Formula	Symmetry	Case	Functional	Remark	Result
GaMn3Cr2	P4/mmm, #123	-	r²SCAN	-	worst-axis ρ_0λ 28.1 ×10⁻¹⁶ Ω m²; degree of spin polarization of the current 43 %
GaAlSc6N8	C2, #5	-	r²SCAN	-	hole effective mass (harmonic mean over directions) 0.476 m0
AlCu4Ca	Cmmm, #65	-	r²SCAN	-	volume 15.4 Å³ per atom
Mo2WTa2Ti4	P-1, #2	-	r²SCAN	-	mean Bader atomic volume of titanium 11.4 Å³; mean Bader atomic volume of tantalum 18.5 Å³; mean Bader atomic volume of tungsten 23.7 Å³; mean Bader atomic volume of molybdenum 21.5 Å³
CoSiSO2	Pmc21	at 4 GPa	r2SCAN+rVV10	-	lowest Γ-point phonon frequency excluding acoustic modes (imaginary reported as negative) 129.9 cm⁻¹
Ir2YB2	Fddd, #70	-	r²SCAN	-	free-carrier plasma frequency 4.18 eV; r.m.s. Fermi speed 4.83 ×10⁵ m/s; electrical resistivity times electron MFP 15.1 ×10⁻¹⁶ Ω m²; lowest free-carrier plasma energy 3.41 eV; largest principal value of ω_p 5.20 eV; resistivity–mean free path product along the best axis 9.52 ×10⁻¹⁶ Ω m²
ZnMg2STe2	Imm2, #44	-	GGA-PBEsol	without LO-TO splitting	highest Γ-point phonon frequency 325 cm⁻¹
Ag (111)/MgNb2O6 (100) stack	-	-	r2SCAN+rVV10	-	d_min (film–substrate) 2.63 angstrom; interface dipole Δ 0.993 eV
RuMg2La	Cmcm, #63	-	r²SCAN	-	L* value 81; CIE 1976 a* coordinate -1; CIELAB b* 5; CIE 1976 a,b chroma 5
Mo5W3	P-4m2, #115	-	GGA-PBEsol	-	intrinsic resistivity at 300 K 6.5 micro-ohm cm
MgBiTeO6	P-31c, #163	-	r²SCAN	-	interband ε_2 at 3 eV 2.2; interband ε_2 at 5 eV 0.97
lanthanum selenite	Pnma, #62	-	r²SCAN	-	G-modulus 27 GPa; Young's modulus E 70 GPa
Al5Ir2	Cccm, #66	-	r²SCAN	-	free-carrier plasma frequency 4.58 eV; r.m.s. Fermi speed 7.41 ×10⁵ m/s; electrical resistivity times electron MFP 18.3 ×10⁻¹⁶ Ω m²; lowest free-carrier plasma energy 3.02 eV; largest principal value of ω_p 5.20 eV; resistivity–mean free path product along the best axis 14.0 ×10⁻¹⁶ Ω m²
C8H12N4	P-1, #2	ε = +2.4% along [001], all other strain components zero	r2SCAN+D3(BJ)	doubtful	CBM effective mass 4.22 m0
CTi2	P-3m1, #164	-	TM	-	calculated electronic band gap 0.00 eV
InAs (110)/BaHfN2 (001) stack	-	-	r2SCAN+rVV10	-	W_sep 0.42 J m⁻²; d_min (film–substrate) 3.30 angstrom; interface dipole Δ 1.83 eV
Ca4PbPo5	I4/mmm	-	r2SCAN+rVV10	-	6s-projected electron count per Pb site in the occupied bands 1.9; occupied Pb 6s band center relative to the valence band maximum -7.60 eV; 6p-projected electron count per Pb site in the occupied bands 1.9; occupied Pb 6p band center relative to the valence band maximum -2.97 eV; 6p-projected electron count per Po site in the occupied bands 5.2; occupied Po 6p band center relative to the valence band maximum -1.77 eV
Gd3SnO	Pm-3m	-	r²SCAN	-	net magnetic moment μ 0.00 μB per atom
W2Zr2S5Se3	P3m1	-	rev-vdW-DF2	-	calculated electronic band gap 0.00 eV
scandium disilicide (021) surface	Cmcm, #63	-	r²SCAN	-	surface energy σ 1.20 J m⁻²
PtCoGe2	P2_1/m, #11	-	r²SCAN	-	interband ε_2 at 3 eV 16; interband ε_2 at 5 eV 13
NpCsBr4	Cmcm, #63	-	r2SCAN+U	-	absolute value of the spin moment μ_S at the Np site (SOC included) 3.61 μ_B
Sr2AgO2Cl	R-3m	-	GGA-PBEsol	-	calculated electronic band gap 2.86 eV
Ni2MgNd2	P4/mbm, #127	-	r²SCAN	-	bulk modulus K 65 GPa